1. CdH2 [P42/mnm, #136]: PBEsol+D3(BJ) cell volume V (6 atoms) 65.57 Å³, volume per atom 10.93 Å³
2. HfTe [P-6m2, #187]: optB88-vdW cell volume V 48.15 Å³, number of atoms in the cell 2
3. MgY3O [Pm-3m, #221]: GGA-PBEsol cell volume V 109.2 Å³, number of formula units Z 1
4. Ra3SrO4 [Cmmm, #65]: r2SCAN+D4 cell volume V 347.9 Å³, number of atoms in the cell 16